Task: estimate the PET-OMat-S (machine-learned potential) result for Fe5Ir (Amm2, No. 38).
Answer: cell volume 135.2 Å³ and number of formula units Z 2

Q: What does PBE give for PtGeAs (F-43m, No. 216)?
A: The volume of the unit cell (12 atoms) is 229.3 Å³ and the volume per atom is 19.11 Å³.